Calculated properties

- Ga<sub>3</sub>As<sub>2</sub>Sb (P2/m, no. 10): PBEsol cell volume (Z = 2) 242.3 Å³
- Y3InN4 (Pm-3m): LDA unit cell volume (Z = 1) 109.4 Å³
- potassium tetracyanothallate(III) (I4<sub>1</sub>/a, no. 88): r²SCAN cell volume (Z = 4) 827.6 Å³, volume per atom 20.69 Å³
- HfZrIr2Sb2 (P-4m2): r²SCAN cell volume 125.9 Å³, number of formula units Z 1
- rutile hafnium oxide (P4<sub>2</sub>/mnm, no. 136): optB88-vdW unit-cell volume (Z = 2) 74.79 Å³
- SrCd<sub>3</sub>O<sub>4</sub> (Pm-3m, no. 221): vdW-DF-C09 cell volume 112.0 Å³, number of atoms in the cell 8
- As<sub>2</sub>Li<sub>3</sub>Lu (C2/m): HSE06 unit cell volume 202.1 Å³, number of atoms in the cell 12
- bcc vanadium: RPBE volume of the conventional unit cell (2 atoms) 27.56 Å³
- In2Se3 (Cmc21): r²SCAN volume of the unit cell 567.2 Å³, number of atoms in the cell 20, volume per atom 28.36 Å³
- YTiIr<sub>2</sub> (P4/mmm, no. 123): HSE12s unit-cell volume 68.03 Å³, number of atoms in the cell 4
- Al<sub>7</sub>NAs<sub>6</sub> (R3, no. 146): PET-OMat-S (machine-learned potential) conventional cell volume (hexagonal axes, Z = 3) 880.9 Å³
- LiIr<sub>2</sub>SnGe<sub>2</sub> (P6<sub>3</sub>/mmc, no. 194): r²SCAN cell volume (12 atoms) 189.7 Å³